According to DFT-HSE06, rhombohedral NaRhSe₂ [R3̄m] (remark: doubtful) has a direction-averaged hole mass mh (harmonic mean) of 0.964 m_e. According to DFT-HSE06, rhombohedral Ba₂GaNbO₆ [R3̄m] has a theoretical bandgap energy of 4.63 eV. At the derived from the RPA on the volume (on r2SCAN's orbitals) level, CuNbO3 [C2/m] shows a density (RPA) of 4.95 g/cm^3. According to DFT-HSE06, monoclinic Cr₃Te₄ has a theoretical bandgap energy of 0.00 eV. According to DFT-r2SCAN, Rb2GdGaSi4O12 [C2/c] has an electron effective mass me* at 14° from c of 0.51 m_e, a me*[010] of 0.57 m_e and an effective electron mass at 14° to the a* axis of 0.59 m_e. At the r2SCAN+rVV10 level, monoclinic InSbTe₂ [P2₁/m] shows a hyperbolic window width of 0.86 eV and a mean interband ε″ (800–2500 nm) of 71. At the DFT-HSE06 level, Mg3Al2Se6 [R3] shows a theoretical bandgap energy of 3.12 eV. At the DFT-r2SCAN level, tetragonal PdPt₂Cu₅ [I4/mmm] shows an E_form of -0.14 eV per atom.